Simulation summary

r²SCAN gives a random mixed crystal of Cu2Hg0.25Mn0.75GeS4 (space group #31) an average mercury–sulfur nearest-neighbour (NN) separation of 2.55 Å and an average manganese–sulfur nearest-neighbour (NN) separation of 2.42 Å.
r²SCAN gives a random mixed crystal of GexPt1−xO2 (x = 0.75) (space group #136) an average germanium–oxygen nearest-neighbour (NN) separation of 1.90 Å and an average platinum–oxygen nearest-neighbour (NN) separation of 1.98 Å.